DFT results

| Formula | Space group | Case | Functional | Remark | Result |
|---|---|---|---|---|---|
| GaGd | #63 | - | r2SCAN | - | magnetic moment per atom 3.83 μB per atom |
| Hf2Pt4Zn3 | #12 | - | r2SCAN | - | mean Bader charge on hafnium atoms 1.85 e; mean Bader charge on platinum atoms -1.14 e; mean Bader charge on zinc atoms 0.29 e |
| AlAs5In4 | #119 | - | B3LYP | - | theoretical E_gap 0.94 eV |
| Ge3Si13 | #1 | hole carriers | r²SCAN + SOC | The undoped crystal's own electrons and holes change the coefficient by 10 μV/K or more up to 10¹⁹ per cm³ at 900 K, and the second set's often at heavier doping and lower temperature too. Those values hang on the gap, and on giving electrons and holes the same relaxation time. r2SCAN usually makes a gap too narrow. HSE06 gives these bands a gap of 1.06 eV | peak τ-scaled power factor σS²/τ at room temperature 13 ×10¹⁰ W/(m K² s); peak τ-scaled power factor σS²/τ at 600 K 35 ×10¹⁰ W/(m K² s); peak τ-scaled power factor σS²/τ at 900 K 58 ×10¹⁰ W/(m K² s) |
| P63/mmc Nb4AlC3(0001) on P21/c Ag2SiS3(001) | - | - | r²SCAN+rVV10 with HSE06 band edges | this method failed a lab check: a barrier's change between two metals on one substrate | barrier height ΦBn 0.74 eV; barrier height ΦBp 1.76 eV |
| FrNaPo | #129 | - | r²SCAN+rVV10 shifted to the HSE06 gap | - | long-wavelength refractive index 2.24; clamped-ion dielectric permittivity ε(∞) 5.02; real part of the complex refractive index at 589 nm 2.57; birefringence in the long-wavelength limit 0.005; double refraction for 589 nm light 0.107; direct absorption onset at α = 1 μm⁻¹ 1.90 eV |
| a-Al0.8Li0.2Ox | - | - | r²SCAN+rVV10 | a learned potential made the glass; this method failed its lab check; its conductivities tend to be low | kAF (T = 300 K) 1.46 W/mK; coefficient of thermal diffusivity at room temperature 0.590 mm²/s |
| TaNb4Se2S2 | C2/m | - | r2SCAN | - | DOS at the Fermi level (SOC included) 0.45 per eV per atom |
| GeSe | #166 | - | r²SCAN + SOC | The undoped crystal's own electrons and holes change the coefficient by 10 μV/K or more up to 10¹⁹ per cm³ at 300 K, up to 10²⁰ at 600 K and up to 10²⁰ at 900 K, and the second set's often at heavier doping and lower temperature too. Those values, of which some even have their sign reversed, hang on the gap, and on giving electrons and holes the same relaxation time. r2SCAN usually makes a gap too narrow. HSE06 gives these bands a gap of 0.19 eV | Seebeck coefficient along a at zero doping and T = 300 K -149 μV/K; Seebeck coefficient along a at zero doping and T = 600 K -115 μV/K; Seebeck coefficient along a at zero doping and T = 900 K -100 μV/K; Seebeck coefficient along c at zero doping and T = 300 K -3 μV/K; Seebeck coefficient along c at zero doping and T = 600 K -17 μV/K; Seebeck coefficient along c at zero doping and T = 900 K -20 μV/K |
| BiLaO6Sn | #163 | - | HSE06 | - | clamped-ion dielectric permittivity ε(∞) 3.89; optical index n 1.97; optical birefringence 0.132; normal-incidence reflectance below the band gap 0.107; electronic polarizability 15.8 Å³ per formula unit |
| a-Hf-Zr-O (cation ratio Hf:Zr = 62:38) | - | - | r²SCAN+rVV10 | a learned potential made the glass | minimum thermal conductivity at room temperature (Cahill-Pohl model) 0.95 W/mK; Cahill–Pohl κ_min(T → ∞) 1.1 W/mK; longitudinal speed of sound 5.04 km/s; shear-wave velocity VS 2.61 km/s |
| cubic ZnS (110)/PbTe (100) heterojunction, fit 2 | - | - | r²SCAN+rVV10 with HSE06 band edges | - | valence band lineup (ZnS measured from PbTe) -1.52 eV; conduction band lineup (ZnS measured from PbTe) 1.50 eV |